Q: What does r2SCAN give for SbSiTe3 (R-3, no. 148)?
A: The volume is 34 Å³/atom.

Task: estimate the GFN1-xTB (tight binding) result for Ga2Al2NAs3 (P-4m2) (+2.25% biaxial strain in the (001) plane).
Answer: volume 20 Å³/atom

Q: What does r2SCAN give for Cu2PtO4 (C2/m, no. 12)?
A: The elastic constant (C46) is -19.6 GPa.

Task: estimate the r2SCAN result for the LiPd3H4(0 1 1) surface (Cccm, no. 66).
Answer: work function 4.3 eV

Task: estimate the HSE06 result for Sr3ScTi2O9 (P-3m1, no. 164).
Answer: computed gap of one spin 4.40 eV

Q: What does r2SCAN give for MgY2Rh (P4/mmm, no. 123)?
A: The energy of formation is -0.5 eV/atom.

Task: estimate the r2SCAN result for RbNaZn3O4 (Cm, no. 8).
Answer: distance to the next valence band 0.03 eV

Task: estimate the r2SCAN+U shifted to the HSE06 gap result for NiSnSbO6 (C2/c).
Answer: computed onset above band gap 0.15 eV, onset of direct absorption at 10 per μm 1.73 eV and efficiency of an ideal solar cell 0.5 μm thick by direct absorption 25.9 %

Q: What does r2SCAN give for Ca9Sn3O2 (P-3m1, no. 164)?
A: The energy above hull is 20 meV/atom, the cohesive energy is 3.88 eV/atom, the density is 3.56 g/cm³ and the formation energy with spin-orbit coupling is -1.435 eV/atom.

Q: What does r2SCAN with HSE06 band edges give for thulium replacing barium (TmBa) in Ba3As2P4O16 (C2/c, no. 15) (site 4e at 0 0.03 0.25) (remark: 4f levels left out)?
A: The transition level above valence band (-2/-3) is 4.10 eV and the transition level below conduction band (-2/-3) is 2.06 eV.

Task: estimate the r2SCAN result for VCr (Imma).
Answer: absorption of a small sphere in water (400 to 700 nm) 7.3 μm²/μm³ and absorption of a small sphere in water (700 to 1350 nm) 5.8 μm²/μm³

Task: estimate the r2SCAN+rVV10 result for Cs2SeBr4 (I4/mmm).
Answer: field gradient Vzz (Cs) -3.49 ×10²¹ V/m², field gradient's asymmetry (Cs) 0.00, quadrupole coupling size (Cs) 0.289 MHz, highest NQR line (Cs) 0.062 MHz, field gradient Vzz (Se) -100 ×10²¹ V/m² and field gradient's asymmetry (Se) 0.00